According to SCAN, ordered CsK0.5Rb0.5Te0.5Se2.5 (space group Cm, monoclinic) (remark: doubtful: it includes the strain energy of another functional's geometry) has an energy of mixing from Cs2KRbTe6 and Cs2KRbSe6 in the Cm structure of -27.35 meV/atom.